DFT results

Formula	Symmetry	Case	Method	Result	experiment
LaSiAsPH	Pca21	temperature: 300	r2SCAN meta-GGA	lattice thermal conductivity κ_L in the c direction at 300 K from the phonon BTE with the r2SCAN functional 10.11 W/mK	-
SnBaGe	Pnma	temperature: 300	r2SCAN meta-GGA	lattice thermal conductivity κ_L in the c direction at 300 K from the phonon BTE with the r2SCAN functional 0.67 W/mK	-
HgBe4Te4Se	R3m	temperature: 300	r2SCAN meta-GGA	lattice thermal conductivity κ_L in the c direction at 300 K from the phonon BTE with the r2SCAN functional 1.31 W/mK	-
Sn2PtPdZr2	P-4m2	temperature: 300	r2SCAN meta-GGA	lattice thermal conductivity κ_L in the c direction at 300 K from the phonon BTE with the r2SCAN functional 11.88 W/mK; r2SCAN isotope effect P = (κ_pure − κ_nat)/κ_nat on the lattice thermal conductivity at 300 K 5.1 %	-
Ga5Al3O12	Cm	temperature: 300	r2SCAN meta-GGA	lattice thermal conductivity κ_L in the c direction at 300 K from the phonon BTE with the r2SCAN functional 14.82 W/mK	-
periclase (MgO)	-	temperature: 300	r2SCAN meta-GGA	lattice thermal conductivity κ_L in the c direction at 300 K from the phonon BTE with the r2SCAN functional 58.16 W/mK; r2SCAN isotope effect P = (κ_pure − κ_nat)/κ_nat on the lattice thermal conductivity at 300 K 14.0 %	thermal conductivity 38 W/(m K) (polycrystal, 311 K, spectroscopically pure)
In3TlTe5	R32	temperature: 300	r2SCAN+rVV10	lattice thermal conductivity κ_L in the c direction at 300 K from the phonon BTE with the r2SCAN functional 0.50 W/mK	-
AgBe3AlO5	P-3m1	temperature: 300	r2SCAN meta-GGA	lattice thermal conductivity κ_L in the c direction at 300 K from the phonon BTE with the r2SCAN functional 15.46 W/mK	-